orthorhombic PaNiTlS3 [Cmcm] by DFT-r2SCAN → conduction-band density-of-states effective mass 13 mₑ, effective conduction band density of states (300 K) 1.2e+21 per cm³, energy separation between the two lowest conduction bands 0.00 eV, mh* 3.6 mₑ, mdh* 7.2 mₑ, NV (300 K) 4.9e+20 per cm³